With DFT-PBEsol, we obtain for the Li-Mg-Ir-Sn compound LiMgIrSn (F-43m) a lowest optical-branch frequency at the BZ center (negative for an imaginary mode) of 135.6 cm⁻¹, a λ_ep of 0.376 and an electronic MFP λ_e (T = 300 K) of 10.36 nm. Calculations on calcium yttrium scandium sulfide (Ca4YScS6) (C2/m) with MACE-MPA-0 (machine-learned potential) yield a lowest optical-branch frequency at the BZ center (negative for an imaginary mode) of 91.50 cm⁻¹. With DFT-PBEsol, we obtain for Cd2Zn3S3Te2 (R3m) a lowest optical-branch frequency at the BZ center (negative for an imaginary mode) of 24.39 cm⁻¹. Calculations on the Ru-Al compound RuAl2 (I4/mmm) with AM05+SOC yield a lowest optical-branch frequency at the BZ center (negative for an imaginary mode) of 256.0 cm⁻¹. With PET-OMat-S (machine-learned potential), we obtain for cesium beryllium phosphide (CsBe4P3) (P4/mmm) a lowest optical-branch frequency at the BZ center (negative for an imaginary mode) of 61.47 cm⁻¹. With DFT-HSE06, we obtain for ZrGa2 (P6/mmm) a lowest optical-branch frequency at the BZ center (negative for an imaginary mode) of 13.12 cm⁻¹. Calculations on YLuZr (P3m1) with DFT-PBEsol yield a lowest optical-branch frequency at the BZ center (negative for an imaginary mode) of 46.14 cm⁻¹, a ρ_ph(300 K) in the ab plane of 78.69 μΩ·cm, a phonon-limited resistivity along the c axis at 300 K of 134.6 μΩ·cm, a λ_ep of 1.120 and an electronic MFP λ_e (T = 300 K) of 1.708 nm. Calculations on In2Al2PAs3 (P-4m2) (+2% biaxial strain in the (110) plane, other dimensions held) with HSE12 yield a lowest optical-branch frequency at the BZ center (negative for an imaginary mode) of 63.39 cm⁻¹.